r2SCAN meta-GGA gives La2RuAg in Amm2 a Fermi-level density of states of 0.49 per eV per atom. HSE06 hybrid DFT gives cubic Li1 Lu1 Ni1 Sn1 in #216 a computed VBM–CBM gap of 0.55 eV. r2SCAN+rVV10 predicts that the (001) facet of monoclinic Ag2 Hg1 Se2 Sn1 Te2 in #5 (top layer half a layer of Hg, then Te, from the bulk band edges) has an E_vac − E_CBM of 5.02 eV. r2SCAN+U predicts that rhombohedral Cr1 O8 V3 Zn2 in #148 has an E_hull of 2 meV/atom and a D_calc of 5.21 g/cc.